Computed values

Compound, Symmetry, Functional, Remark, Total spin moment per formula unit [μB]
tetragonal ZrVO4, "P-4m2, No. 115", DFT-PBEsol, another spin order may be lower, 1.00
rhombohedral CaIrO3, "R-3, No. 148", DFT-HSE06, other calculations of this phase find no net moment, 1.0
tetragonal Mg2O(CN2), "P-4m2, No. 115", r2SCAN+rVV10, -, 0.00
orthorhombic Sc6CoNi, "Pmmm, No. 47", DFT-r2SCAN, doubtful; another spin order may be lower, 4.49
Rb2CuFeCl6, P-3m1, r2SCAN+rVV10, the magnetic order is undecided, 0.00
rhombohedral Hf2Ta3CuC4N2, "R-3m, No. 166", DFT-r2SCAN, -, 0.00
rhombohedral LaScFe2O6, "R32, No. 155", DFT-PBE, another spin order may be lower, 6.02
trigonal Mn2RuPt9, "P-3m1, No. 164", DFT-r2SCAN, -, 13.38
tetragonal Pt2ThS4, "I41/a, No. 88", r2SCAN+D4, -, 0.00
tetragonal Sr2Cu3Co2N3, "P4/nmm, No. 129", DFT-r2SCAN, the magnetic order is undecided, 0.00
tetragonal Fe2Co5RuGa8, "I4/mmm, No. 139", BEEF-vdW, another spin order may be lower, 3.72
orthorhombic Mo2O5, "Cmmm, No. 65", r2SCAN+U, -, 2.00
Mn2Ge, P63/mmc, DFT-r2SCAN, -, 0.00
monoclinic Ti3Pd7, "C2/m, No. 12", DFT-r2SCAN, -, 0.00
orthorhombic Ba2CaGaTe4I, "Cmc21, No. 36", DFT-r2SCAN, -, 0.00
monoclinic NiFe5, "P2/m, No. 10", BEEF-vdW, another spin order may be lower, 13.52